formula, space group, theory, result
IrPd3, "Pm-3m, no. 221", vdW-DF-cx, cell volume (4 atoms) 57.63 Å³; volume per atom 14.41 Å³
CaC2-type LuC2, I4/mmm, r2SCAN+D3, cell volume 75.24 Å³; number of atoms in the cell 6
Nb4SiC3, P63/mmc, r²SCAN, cell volume 201.4 Å³; number of atoms in the cell 16
Ba4CaO5, "I4/mmm, no. 139", rigid-ion Morse (force field), cell volume 389.4 Å³; number of formula units Z 2; volume per atom 19.47 Å³
W2FeB2, "Immm, no. 71", r²SCAN, cell volume 102.2 Å³; number of atoms in the cell 10
Li2Fe2Mo3O12, "Pbcn, no. 60", r2SCAN+U, cell volume 1149 Å³; number of atoms in the cell 76
W2Nb4C5Si, P3m1, PBEsol, cell volume 140.4 Å³; number of formula units Z 1; volume per atom 11.70 Å³
Hf4AuH3, "P-4m2, no. 115", r²SCAN, cell volume (16 atoms) 226.1 Å³